Simulation summary

With GGA-PBEsol, we obtain for Al2HfSi (I-4m2, #119) (remark: doubtful) a free-carrier plasma energy in the c direction of 3.101 eV.